First-principles data

Within DFT (r2SCAN), V$_{5}$W$_{2}$Cr$_{2}$ [P-1] is found to have a nearest neighbours (Cr–Cr) of 2.49 Å, a nearest neighbours (V–V) of 2.52 Å and a nearest neighbours (V–W) of 2.59 Å. VPd3 [Pmmn] was studied in DFT (r2SCAN), where its nearest neighbours (V–Pd) equals 2.69 Å and its nearest neighbours (Pd–Pd) equals 2.72 Å. Within DFT (r2SCAN), Tl$_{3}$BeF$_{5}$ [I4/mcm] is found to have a nearest neighbours (Be–F) of 1.56 Å and a nearest neighbours (Tl–F) of 2.70 Å. Within DFT (r2SCAN), BaRuIrO$_{6}$ [P312] is found to have a nearest neighbours (Ru–O) of 1.94 Å, a nearest neighbours (Ir–O) of 1.96 Å and a nearest neighbours (Ba–O) of 2.69 Å. La$_{3}$NiPd [P2$_{1}$/m] was studied in DFT (r2SCAN), where its nearest neighbours (Ni–Ni) equals 2.50 Å, its nearest neighbours (La–Ni) equals 2.78 Å and its nearest neighbours (La–Pd) equals 2.98 Å. WMoNiRu [Pmmm] was studied in DFT (r2SCAN), where its nearest neighbours (Ni–Ru) equals 2.69 Å and its nearest neighbours (W–Mo) equals 2.69 Å. C$_{13}$H$_{14}$N$_{6}$O$_{3}$ [P-1] was studied in r2SCAN+rVV10, where its nearest neighbours (C–H) equals 1.08 Å, its nearest neighbours (N–N) equals 1.13 Å, its nearest neighbours (C–O) equals 1.21 Å, its nearest neighbours (C–C) equals 1.38 Å and its nearest neighbours (C–N) equals 1.45 Å. NaPbN [P-1] was studied in DFT (r2SCAN), where its nearest neighbours (N–N) equals 1.18 Å, its nearest neighbours (Na–N) equals 2.48 Å and its nearest neighbours (Pb–Pb) equals 3.14 Å. Within DFT (r2SCAN), NbVMn [Amm2] is found to have a nearest neighbours (V–Mn) of 2.40 Å, a nearest neighbours (Mn–Mn) of 2.46 Å, a nearest neighbours (V–V) of 2.46 Å and a nearest neighbours (Nb–V) of 2.87 Å. Within DFT (r2SCAN), Sr$_{14}$Al$_{8}$Bi$_{3}$ [R-3] is found to have a nearest neighbours (Al–Al) of 2.66 Å, a nearest neighbours (Sr–Al) of 3.28 Å and a nearest neighbours (Sr–Bi) of 3.42 Å. Within DFT (r2SCAN), CuNO3 [R-3c] is found to have a nearest neighbours (N–O) of 1.27 Å and a nearest neighbours (Cu–O) of 2.16 Å. Within DFT (r2SCAN), B$_{4}$TeO$_{8}$ [C2/c] is found to have a nearest neighbours (B–O) of 1.41 Å and a nearest neighbours (Te–O) of 1.95 Å. Within DFT (r2SCAN), Mg$_{6}$HfO$_{8}$ [Fm-3m] is found to have a nearest neighbours (Hf–O) of 2.05 Å and a nearest neighbours (Mg–O) of 2.14 Å. Ca3Mg3Zn [P21/m] was studied in DFT (r2SCAN), where its nearest neighbours (Mg–Mg) equals 2.95 Å, its nearest neighbours (Mg–Zn) equals 2.97 Å and its nearest neighbours (Ca–Zn) equals 3.06 Å. C$_{9}$H$_{9}$ClCuN$_{5}$ [P-1] was studied in r2SCAN+rVV10, where its nearest neighbours (C–H) equals 1.08 Å, its nearest neighbours (N–N) equals 1.31 Å, its nearest neighbours (C–N) equals 1.33 Å, its nearest neighbours (C–C) equals 1.38 Å, its nearest neighbours (Cu–N) equals 1.96 Å and its nearest neighbours (Cu–Cl) equals 2.23 Å. Within DFT (r2SCAN), Sr2AcReO6 [P-1] is found to have a nearest neighbours (Re–O) of 1.95 Å, a nearest neighbours (Ac–O) of 2.44 Å and a nearest neighbours (Sr–O) of 2.50 Å. Within DFT (r2SCAN), NiCuZn$_{2}$ [P4/mmm] is found to have a nearest neighbours (Cu–Zn) of 2.53 Å and a nearest neighbours (Ni–Zn) of 2.53 Å. Ag$_{3}$PtF$_{7}$ [Cm] was studied in DFT (r2SCAN), where its nearest neighbours (Pt–F) equals 1.94 Å and its nearest neighbours (Ag–F) equals 2.20 Å. La$_{4}$AuGaO [Cmcm] was studied in DFT (r2SCAN), where its nearest neighbours (La–O) equals 2.50 Å, its nearest neighbours (La–Au) equals 2.84 Å and its nearest neighbours (La–Ga) equals 2.98 Å. Within DFT (r2SCAN), VAuAl [P4/nmm] is found to have a nearest neighbours (V–V) of 2.53 Å and a nearest neighbours (Au–Al) of 2.64 Å. Sc$_{2}$Ni$_{3}$Si$_{5}$ [Ibam] was studied in DFT (r2SCAN), where its nearest neighbours (Ni–Si) equals 2.18 Å and its nearest neighbours (Sc–Si) equals 2.75 Å. ZrAu$_{3}$Zn$_{2}$ [P-3m1] was studied in DFT (r2SCAN), where its nearest neighbours (Au–Zn) equals 2.61 Å and its nearest neighbours (Zr–Au) equals 2.84 Å. Ta$_{6}$VRu$_{5}$ [Cmmm] was studied in DFT (r2SCAN), where its nearest neighbours (Ta–V) equals 2.68 Å and its nearest neighbours (Ta–Ru) equals 2.71 Å. Within DFT (r2SCAN), LaIr2In7 [I4/mmm] is found to have a nearest neighbours (Ir–In) of 2.70 Å and a nearest neighbours (La–In) of 3.27 Å. LaFe2Ga9 [P6/mmm] was studied in DFT (r2SCAN), where its nearest neighbours (Fe–Ga) equals 2.27 Å and its nearest neighbours (La–Ga) equals 3.42 Å. RaMg2As2 [P-3m1] was studied in r2SCAN+rVV10, where its nearest neighbours (Mg–As) equals 2.69 Å and its nearest neighbours (Ra–As) equals 3.42 Å. Ac$_{2}$AsO$_{2}$ [P-1] was studied in DFT (r2SCAN), where its nearest neighbours (Ac–O) equals 2.44 Å and its nearest neighbours (As–As) equals 2.59 Å. CdAlSbTe [R3m] was studied in r2SCAN+rVV10, where its nearest neighbours (Al–Te) equals 2.65 Å, its nearest neighbours (Al–Sb) equals 2.69 Å and its nearest neighbours (Cd–Sb) equals 2.77 Å. H$_{14}$SiC$_{4}$N$_{2}$F$_{6}$ [P-1] was studied in r2SCAN+rVV10, where its nearest neighbours (N–H) equals 1.02 Å, its nearest neighbours (H–C) equals 1.09 Å and its nearest neighbours (Si–F) equals 1.68 Å. Within r2SCAN+rVV10, MnAs2Se4 [C2/m] is found to have a nearest neighbours (As–Se) of 2.41 Å and a nearest neighbours (Mn–Se) of 2.64 Å. Within r2SCAN+rVV10, AuSe$_{2}$O$_{5}$ [C2/c] is found to have a nearest neighbours (Se–O) of 1.68 Å and a nearest neighbours (Au–O) of 2.13 Å. Within DFT (r2SCAN), Ti$_{5}$Si [Cmmm] is found to have a nearest neighbours (Ti–Si) of 2.73 Å and a nearest neighbours (Ti–Ti) of 2.73 Å.